First-principles data

Bi2IrO6 (#136) was studied in r2SCAN, where its D_calc equals 9.25 g cm⁻³.

Within r2SCAN, Ba2Al7Si (#99) is found to have a D_calc of 3.53 g cm⁻³, an energy relative to competing phases of 19 meV atom⁻¹, an atomization energy per atom of 3.67 eV per atom and an electronic DOS g(EF) of 0.25 per eV per atom.

Within r²SCAN+rVV10, non-crystalline germanium-tellurium-selenium (50 at.% Ge, 35 at.% Te and 15 at.% Se) (remark: a learned potential made the glass) is found to have a material density of 5.323 g cm⁻³, a Young's modulus E of 30.021 GPa, an average coordination number of 2.993, an average bond length d_avg of 2.643 Å and a ΔE_form of 0.016 eV per atom.

Within r2SCAN, schafarzikite-type NiSb2O4 is found to have a D_calc of 5.79 g cm⁻³, an energy relative to competing phases of -20 meV atom⁻¹ and an atomization energy per atom of 4.38 eV per atom.